Within r2SCAN+rVV10, melt-quenched amorphous titanium lanthanum hafnium oxide (La/(Ti+La+Hf) = 0.36, Hf/(Ti+La+Hf) = 0.27) (remark: a learned potential made the glass; this method failed its lab check; its conductivities tend to be low) is found to have an Allen–Feldman κ at 100 K of 0.385 W/mK, an Allen–Feldman κ at 150 K of 0.535 W/mK, an Allen–Feldman κ at 200 K of 0.647 W/mK, an Allen–Feldman κ at 250 K of 0.727 W/mK, an Allen–Feldman κ at 400 K of 0.857 W/mK and an Allen–Feldman κ at 500 K of 0.898 W/mK.